First-principles data

At the r²SCAN level, Nb4GaGe (space group P4/mcc) shows a permittivity at 633 nm (ε1) of 2.3 and a permittivity at 633 nm (ε2) of 24.

According to r²SCAN, Pd6AuAl2 (space group Fmmm, orthorhombic) has a permittivity at 633 nm (ε1) of -7.7 and a permittivity at 633 nm (ε2) of 15.